Calculations on HfLa2N2Te2 in No. 139 with r2SCAN yield a magnitude of CQ(Hf) of 5285 MHz, a highest NQR transition frequency for Hf of 1132 MHz, a Vzz(N) of -3.77 ×10²¹ V/m², a ηQ(N) of 0.47, a magnitude of CQ(N) of 1.87 MHz and a highest NQR transition frequency for N of 1.62 MHz.